Computed values

Crystal & Symmetry & Method & Result \\
\hline
L12 TaRh3 & Pm-3m & mBEEF & volume of the conventional unit cell (Z = 1) 56.49 Å³; volume per atom 14.12 Å³ \\
La2YIr4Ge3 & P-4m2 & r²SCAN & volume of the conventional unit cell 199.3 Å³; number of atoms in the cell 10 \\
BaEuO2 & R-3m & r²SCAN & volume of the conventional unit cell (hexagonal axes) 219.6 Å³; number of formula units Z 3 \\
chalcopyrite SnBeAs$_{2}$ & I$\bar{4}$2d & GGA-PBEsol & volume of the conventional unit cell (Z = 4) 350.3 Å³; volume per atom 21.89 Å³ \\
Ba3Sn2Bi2 & C2/m & r2SCAN+rVV10 & volume of the conventional unit cell (Z = 2) 549.4 Å³ \\
orthorhombic Na$_{2}$Rb$_{3}$CsO$_{6}$ & Pmm2 & PBE+D3 & volume of the conventional unit cell (24 atoms) 495.2 Å³; volume per atom 20.64 Å³ \\
triclinic C$_{6}$H$_{14}$N$_{4}$S$_{2}$ & P$\bar{1}$ & r2SCAN+rVV10 & volume of the conventional unit cell 517.4 Å³; number of atoms in the cell 52 \\
Cu & Fm-3m & GGA-PBE & volume of the conventional unit cell 48.01 Å³; number of atoms in the cell 4; volume per atom 12.00 Å³ \\
trigonal Ga$_{4}$In$_{2}$O$_{9}$ & P$\bar{3}$c1 & r²SCAN & volume of the conventional unit cell (Z = 2) 318.9 Å³ \\
tetragonal Cr$_{2}$CeSi$_{2}$C & P4/mmm & r²SCAN & volume of the conventional unit cell (6 atoms) 85.62 Å³; volume per atom 14.27 Å³ \\
trigonal cesium hexafluorostannate & P$\bar{3}$m1 & mBEEF & volume of the conventional unit cell (Z = 1) 180.8 Å³ \\
La3Ir & Pnma & r²SCAN & volume of the conventional unit cell 509.0 Å³; number of formula units Z 4 \\
monoclinic UFr$_{2}$Te$_{3}$ & C2/m & r2SCAN+rVV10 & volume of the conventional unit cell (Z = 4) 1083 Å³ \\
iridium & - & r²SCAN & volume of the conventional unit cell 57.16 Å³; number of atoms in the cell 4; volume per atom 14.29 Å³ \\
cubic ZnCo$_{2}$Zr & Fm$\bar{3}$m & DFT-LDA & volume of the conventional unit cell (Z = 4) 203.3 Å³ \\
monoclinic NpCaLi$_{2}$F$_{8}$ & C2 & r²SCAN & volume of the conventional unit cell 295.7 Å³; number of formula units Z 2; volume per atom 12.32 Å³ \\
Cs2SnHg2Te4 & C2/m & GGA-PBEsol & volume of the conventional unit cell (Z = 2) 660.3 Å³ \\
tetragonal BiPd$_{6}$Sc & P4/mmm & SOGGA & volume of the conventional unit cell 126.6 Å³; number of formula units Z 1 \\
orthorhombic In$_{4}$TlNa & Immm & r²SCAN & volume of the conventional unit cell 320.6 Å³; number of atoms in the cell 12 \\
L12 Pb$_{3}$Pu & - & r²SCAN & volume of the conventional unit cell 115.0 Å³; number of formula units Z 1 \\
orthorhombic PtW & Pmma & GGA-PBEsol & volume of the conventional unit cell 60.22 Å³; number of atoms in the cell 4 \\
trigonal CdLiLaAs$_{2}$ & P3m1 & HSE & volume of the conventional unit cell 119.8 Å³; number of atoms in the cell 5 \\
Ga3SbAs4 & P3m1 & DFT-LDA & volume of the conventional unit cell 196.4 Å³; number of atoms in the cell 8; volume per atom 24.55 Å³ \\
orthorhombic AgNiCaSi$_{2}$ & F222 & mBEEF & volume of the conventional unit cell 340.0 Å³; number of atoms in the cell 20 \\